Calculated properties

1. La2Cu (I4/mcm): r2SCAN meta-GGA volume of the unit cell 347.3 Å³, number of atoms in the cell 12
2. L12 AgAu3: PW91 volume of the unit cell (4 atoms) 72.84 Å³
3. IrPS (P213): r2SCAN meta-GGA volume of the unit cell (12 atoms) 182.0 Å³
4. Li2AuSn2 (I41/amd): r2SCAN meta-GGA volume of the unit cell 415.2 Å³, number of atoms in the cell 20, volume per atom 20.76 Å³